Computed values

[r2SCAN+rVV10] CsMnScSe3 (#63): energy above the convex hull = 10 meV/atom, E_coh = 4.35 eV/atom, D_calc = 4.65 g cm⁻³
[DFT-r2SCAN] In2Al2NP3 (#38), -4.5% biaxial strain in the (001) plane: strain-induced change in total energy = 33.34 meV/atom, average in-plane stress (tensile positive) = -6.228 GPa
[r2SCAN+rVV10] layered boron nitride-type BN(0001)/Re(0001) interface: interface distance d_int = 2.34 Å
[DFT-r2SCAN] LaFe9Al2 (P4/mbm): avg. Bader charge (La) = 1.36 e, avg. Bader charge (Fe) = -0.32 e, avg. Bader charge (Al) = 0.77 e
[DFT-HSE06] RbNbO(AsO4)Cl (#129): calculated energy band gap = 4.81 eV
[DFT-r2SCAN] Ti5Mo3 (#123), (110) face, 9.0 Å film: surface formation energy = 2.16 J/m2
[HLE16] C2H8CdN2O4Te2 (P21/c), at 8 GPa (remark: doubtful): hole eff. mass (directional harmonic avg.) = 1.696 m₀
[r2SCAN+rVV10] Na3Nd2SbSe6 (#12): Nd 5d PDOS per atom integrated over occupied states = 1.8, Sb 5s PDOS per atom integrated over occupied states = 1.9, centroid of the occupied Sb 5s PDOS (E_VBM = 0) = -7.77 eV, Sb 5p PDOS per atom integrated over occupied states = 2.3, Se 4p PDOS per atom integrated over occupied states = 4.8, centroid of the occupied Se 4p PDOS (E_VBM = 0) = -1.84 eV
[DFT-r2SCAN] Ca2Al3O6F (P-1): conduction-band density-of-states effective mass = 0.47 m₀, effective density of states in the conduction band at 300 K = 8e+18 cm⁻³, ΔE to next CB = 0.84 eV, hole mass = 13 m₀, hole DOS mass m_dh = 11 m₀, effective DOS N_v (T = 300 K) = 8.7e+20 cm⁻³
[DFT-r2SCAN] Ca2BN2F (#62), at 600 K: median group speed of heat-carrying modes in the direction of best heat conduction = 2.4 km/s, median lifetime of phonons carrying heat along the best-conducting direction = 1.3 ps
[r2SCAN+rVV10] BaGeS3 (#14), (001) face, outermost layer BaS, subsurface S: E − E_VBM of occupied surface states = 0.39 eV, mean of the two principal surface stresses (tension positive) = -0.1 N/m
[DFT-r2SCAN] MgPd5Sn (P4/mmm): density of states N(E) averaged over approximately E_F ± 0.2 eV = 0.554 states/eV per atom
[r2SCAN+rVV10] rhombohedral PdCoO2(01-15) grown on tetragonal Ba4As2O(001) (remark: this method failed a lab check: work of separation): work per unit area to separate the interface into two free surfaces = 2.25 J/m2
[r2SCAN+U ΔSCF, scaled to measurement] CaMg7O8 (#225): estimated lowest 4f→5d absorption energy of Ce³⁺ = 2.82 eV
[DFT-r2SCAN] double perovskite lanthanum zinc titanate, at 300 K: κ_L along a = 3.5 W m⁻¹ K⁻¹, lattice thermal conductivity κ_l in the b direction = 2.7 W m⁻¹ K⁻¹, c-axis lattice thermal conductivity = 3.5 W m⁻¹ K⁻¹
[DFT-r2SCAN] ThZnPN (#166): formation enthalpy = -1.35 eV/atom
[DFT-HSE06] SrPb2P2 (R-3m): calculated energy band gap = 0.41 eV
[DFT-r2SCAN] EuIrP (#198): D(E_F) with spin-orbit interaction = 1.07 per eV per atom
[DFT-r2SCAN] La2SeSF2 (#99): ΔE(VB1–VB2) = 0.00 eV
[r2SCAN+rVV10] C10H9CuN3O6PV (P-1): Cu 3d PDOS per atom integrated over occupied states = 9.2, centroid of the occupied Cu 3d PDOS (E_VBM = 0) = -2.30 eV, V 3d PDOS per atom integrated over occupied states = 3.0, centroid of the occupied V 3d PDOS (E_VBM = 0) = -4.22 eV, C 2p PDOS per atom integrated over occupied states = 2.7, centroid of the occupied C 2p PDOS (E_VBM = 0) = -5.24 eV
[DFT-r2SCAN] La2NiSnN (P21/m): imaginary dielectric function ε_2 (interband only) at 0.5 eV = 23, imaginary dielectric function ε_2 (interband only) at 0.75 eV = 36, imaginary dielectric function ε_2 (interband only) at 1 eV = 20, imaginary dielectric function ε_2 (interband only) at 1.25 eV = 12, imaginary dielectric function ε_2 (interband only) at 1.5 eV = 10, imaginary dielectric function ε_2 (interband only) at 2 eV = 12
[r2SCAN, by a search for non-collinear orders] HoCrO3 (Pnma) (remark: 4f moments left out): net magnetic moment (non-collinear calculation) = 0.00 μB per formula unit
[DFT-PBEsol] ScNbCo4 (#216): density of states N(E) averaged over approximately E_F ± 0.2 eV = 1.278 states/eV per atom
[r2SCAN+U] K2BaUF8 (I-4m2): U local moment = 1.71 μ_B
[r2SCAN+rVV10 shifted to the HSE06 gap] CsHoIn2Br6 (#146): index of refraction at 589 nm for light polarized perpendicular to the c-axis = 2.07, c-axis refractive index at 589 nm = 2.03
[r2SCAN+rVV10] amorphous La0.59Al0.22Ti0.11Nb0.08O1.635 (remark: a learned potential made the glass): material density = 5.43 g cm⁻³
[DFT-HSE06] amorphous O0.6364Zr0.1818Al0.1818, silicon on the oxygen site, mean over sites (remark: this method missed its lab check; a learned potential made the glass): unrelaxed charge transition level from E_VBM, +1 → +2 in the +1 geometry = 2.68 eV, vertical transition level (+1 → +2), depth below the conduction band minimum = 2.60 eV, unrelaxed charge transition level from E_VBM, +1 → 0 in the +1 geometry = 4.86 eV, vertical transition level (+1 → 0), depth below the conduction band minimum = 0.42 eV, unrelaxed charge transition level from E_VBM, 0 → +1 in the 0 geometry = 2.21 eV, vertical transition level (0 → +1), depth below the conduction band minimum = 3.06 eV
[DFT-r2SCAN] Y2NiPdC (#123): shear modulus G = 55.1 GPa, modulus of elasticity = 143 GPa, negative ratio of transverse to axial strain = 0.30, D_calc = 6.64 g cm⁻³, hydrostatic bulk modulus = 117 GPa, Ranganathan–Ostoja-Starzewski anisotropy index = 1.2
[DFT-r2SCAN] Mg2SiGeO6 (#1): largest Mg–ligand distance in the first coordination shell = 2.291 Å
[DFT-r2SCAN] RhPd5Sn2 (#55): real part ε_1 of the complex permittivity for 633 nm light = -11, ε_2 at 633 nm = 30
[DFT-r2SCAN] NASICON-type silver zirconium phosphate: energy above the convex hull = 0.0 meV/atom, E_coh = 6.00 eV/atom, D_calc = 3.68 g cm⁻³
[DFT-HSE06] Ga3AlP4 (#121), Ga 2p3/2 core-level photoemission: BE relative to the VBM = 1113.35 eV